Crystal  Space group  Method  Remark  Result
Sr8Fe2Ru2O13  C2/m  r2SCAN+U  without LO-TO splitting  highest optical phonon frequency at Γ 802 cm-1
Ir₃Co₄  Immm  r²SCAN  -  theoretical density 15.4 g/cm^3
Mg₃₀CuSrO₃₂  P4/mmm  r2SCAN+U  -  mean net atomic charge of Sr from Bader analysis 1.46 e; mean net atomic charge of Cu from Bader analysis 1.16 e; mean net atomic charge of Mg from Bader analysis 1.74 e; mean net atomic charge of O from Bader analysis -1.72 e
ZnGeAsP  I2₁2₁2₁  r²SCAN  -  frequency of the most intense Raman mode 243 cm-1; area % of the strongest Raman peak 21; scattering efficiency of the strongest Raman-active phonon 2900 ×10⁻⁹ per cm per sr; total Raman scattering efficiency 14000 ×10⁻⁹ per cm per sr; mean ε_∞ 11.80